Compound	Symmetry	Case	experimental value	Functional	Remark	Result
α-BeO	-	oxygen-site vacancy	-	DD-RSH-CAM	further charges may be stable	zero-phonon energy for electron capture at a centre of charge +1 5.99 eV; relaxation energy for electron capture in charge state +1 1.85 eV; average vibrational quantum for electron capture by a centre of charge +1 92 meV; lower bound to the Huang-Rhys S factor for electron capture at a centre in charge state +1 20.1; classical barrier for nonradiative electron capture in the +1 charge state 2.31 eV; PL peak position for radiative electron capture by the +1 charge state 4.14 eV
monoclinic Cr2VTe6	C2/m	-	-	r2SCAN+rVV10	-	ρλ figure of merit along the worst transport axis 87.2 ×10⁻¹⁶ Ω m²
trigonal RbKHg2As2	P-3m1	-	-	r2SCAN+rVV10	-	G 19.5 GPa; modulus of elasticity 48.6 GPa; Poisson's ratio (μ) 0.24; crystallographic density D_x 6.20 g/cm^3; inverse volume compressibility 26.3 GPa; universal anisotropy 1.1
skutterudite IrP3	-	sulfur-on-phosphorus substitution	-	r2SCAN with HSE06 band edges	-	acceptor ionization energy (0/-) 0.20 eV; acceptor level (0/-) below E_c 0.52 eV
triclinic C9H9BrCuN5	P-1	-	-	r2SCAN+rVV10	-	rate of change of the band gap with pressure -166 meV/GPa; calculated dE_g/d ln V 2.25 eV; calculated volume deformation potential of the minimum direct band gap 2.29 eV; inverse volume compressibility 13.5 GPa
weberite-type Ca2Sb2O7	-	p-type conduction	-	r2SCAN + SOC	-	thermoelectric power (TEP) at 600 K with doping of 1e+18 per cubic centimetre 758 uV/K; thermoelectric power (TEP) at 600 K with doping of 1e+19 per cubic centimetre 559 uV/K; thermoelectric power (TEP) at 600 K with doping of 1e+20 per cubic centimetre 362 uV/K; thermoelectric power (TEP) at 600 K with doping of 1e+21 per cubic centimetre 172 uV/K
Rb3NaCr2Br9	P-3m1	-	-	r2SCAN+U+rVV10	-	N_v at 300 K 1.8e+20 cm^-3; VB1–VB2 splitting in the spin channel of the VBM 1.14 eV; energy spacing ΔE between the α- and β-spin valence-band tops 1.19 eV
monoclinic NaLiFe2Si4O12	C2	-	-	r2SCAN+U	-	critical temperature for antiferromagnetic order 18 K; magnetic ordering temperature in the mean-field approximation 26 K; T_CW -31 K; magnon energy bandwidth 3.0 meV; speed of the fastest magnons 2.0 km/s; lowest magnon velocity 0.51 km/s
trigonal CsRb2Bi2Br9	P-3m1	-	-	r2SCAN shifted to the HSE06 gap + SOC	-	ordinary refractive index at 589 nm 2.36; refractive index at 589 nm for light polarized along c 2.39
I-42d SiO2(100) on Pm-3m ScF3(110)	-	-	-	r2SCAN+rVV10 with HSE06 band edges	-	VBM of the film relative to the substrate 1.60 eV; CBM of the film relative to the substrate 0.634 eV
orthorhombic Hf3S4	Amm2	-	-	DFT-r2SCAN	-	volume per atom 19.2 Å3/atom
triclinic SnAu2H8	P-1	-	-	r2SCAN+D3(BJ)	-	formation energy per atom 0.32 eV/atom
tetragonal IrPd3Pt4	I4/mmm	-	-	DFT-r2SCAN	metallic, and in good metals electrons carry most of the heat	Pugh ratio (K/G) 3.25; longitudinal acoustic velocity 4.42 km/s; shear wave velocity 2.07 km/s; Debye-averaged speed of sound 2.33 km/s; Debye temperature (Θ_D) 281 K; minimum lattice thermal conductivity 0.78 W/(m K)
monoclinic Sc2STeSe	P2/m	-	-	r2SCAN+rVV10	-	directionally averaged hole effective mass (harmonic mean) 0.377 m_0
trigonal BaInCrF6	P3m1	-	-	r2SCAN+U	-	ab-plane hole mass 2.1 m_0; effective mass of holes in the c direction 3.6 m_0
YbRhB4	Pbam	-	-	DFT-r2SCAN	-	reflectance (λ = 450 nm) 41 %; reflectance (λ = 550 nm) 47 %; reflectance (λ = 633 nm) 46 %; reflectance (λ = 650 nm) 46 %
C40 TiSi2	-	(0001) surface	TiSi2 (Fddd): work function 4 eV (approximate mid-value of reported values)	DFT-r2SCAN	-	work function 3.79 eV
TiMo2RuN4	P-3m1	-	-	r2SCAN-L	-	DOS near E_F (about ±0.2 eV) 0.692 states/eV per atom
CrB-type TaB	-	uniaxially strained by +1.5% along [001]	-	DFT-r2SCAN	-	distance from Ta to its farthest first-shell neighbor 2.548 Å; average transverse strain -0.330 %
rhombohedral CuIrO2	R-3m	temperature: 300	-	DFT-HSE06	-	largest eigenvalue of the κ_l tensor at 300 K (HSE06 + BTE) 118.48 W/(m K); HSE06-BTE average κ_lat at 300 K with no isotope scattering 109.70 W/(m K); fractional four-phonon scattering rate Γ_4/Γ_tot of heat-carrying phonons at 300 K from the HSE06 Boltzmann transport equation (BTE) 12.0 %; phonon MFP at 50% of cumulative κ_L at 300 K from the HSE06 Boltzmann transport equation 199.2 nm; aa component of the lattice thermal conductivity tensor at 300 K (phonon Boltzmann equation, DFT-HSE06) 118.48 W/(m K); lattice thermal conductivity κ_b at 300 K from HSE06 BTE calculations 118.48 W/(m K)
orthorhombic V12RuGe3	Pmmm	-	-	DFT-r2SCAN	-	interband contribution to ε_2 at 0.5 eV 125; interband contribution to ε_2 at 0.75 eV 72; interband contribution to ε_2 at 1 eV 57; interband contribution to ε_2 at 1.25 eV 53; interband contribution to ε_2 at 1.5 eV 46; interband contribution to ε_2 at 2 eV 29
trigonal MgSiTeO6	P-31c	300 K	-	DFT-r2SCAN	-	median free path of the heat carriers 61 nm; median speed of heat-carrying phonons 4.3 km/s; median τ of heat-carrying phonons 12 ps
trigonal ZnSiTeO6	P312	-	-	a fit to the RPA's screening (on r2SCAN's bands)	-	screening parameter μ 1.50 Å⁻¹
BiSb3S4Te2	Cm	-	-	r2SCAN+D3(BJ)	-	K_0 29 GPa
Bi2ZnPdO6	R3	-	-	DFT-r2SCAN	-	G 37.2 GPa; modulus of elasticity 101 GPa; Poisson's ratio (μ) 0.35; crystallographic density D_x 9.00 g/cm^3; inverse volume compressibility 110 GPa; universal anisotropy 1.3
trigonal SrInAs	P3m1	-	-	DFT-PBEsol	-	K_0 39 GPa
rhombohedral Sr7CaPd2O12	R32	electron carriers	-	r2SCAN + SOC	-	thermoelectric power (TEP) at 900 K with doping of 1e+18 per cubic centimetre -842 uV/K; thermoelectric power (TEP) at 900 K with doping of 1e+19 per cubic centimetre -643 uV/K; thermoelectric power (TEP) at 900 K with doping of 1e+20 per cubic centimetre -445 uV/K; thermoelectric power (TEP) at 900 K with doping of 1e+21 per cubic centimetre -245 uV/K
rock-salt MgS	Fm-3m	phosphorus-on-sulfur substitution	-	DD-RSH-CAM	further charges may be stable	transition level (3+/+) above E_v 1.18 eV; transition level (3+/+) below E_c 3.27 eV; donor level (+/0) above E_v 1.30 eV; donor ionization energy (+/0) 3.15 eV; acceptor ionization energy (0/-) 1.66 eV; acceptor level (0/-) below E_c 2.79 eV
Mg2Ta2O7	Fd-3m	-	-	SevenNet-l3i5 (machine-learned potential)	-	Hill-averaged shear modulus G_H 82.67 GPa; VRH Young's modulus 209.3 GPa; elastic constant C11 269.4 GPa; elastic constant C12 89.15 GPa; elastic constant C44 78.05 GPa; Voigt-Reuss-Hill Poisson ratio ν_VRH 0.266
tetragonal Ho2MgGe2	P4/mbm	-	-	DFT-r2SCAN	-	occupation n_5d per Ho atom 2.3; band center ε_5d − E_F of occupied Ho states -2.22 eV; occupation n_4s per Ge atom 1.4; band center ε_4s − E_F of occupied Ge states -8.87 eV; occupation n_4p per Ge atom 3.2; band center ε_4p − E_F of occupied Ge states -2.73 eV
orthorhombic PtTe2	Pnma	-	-	r2SCAN+rVV10	-	spectral width of the indefinite-permittivity range 0.00 eV; interband ε_2 averaged over 800–2500 nm 38
gamma-PdCl2	P21/c	at 300 K	-	r2SCAN+rVV10	-	v_median of heat carriers along the axis of smallest κ 1.0 km/s; median heat-carrier lifetime in the least thermally conductive direction 15 ps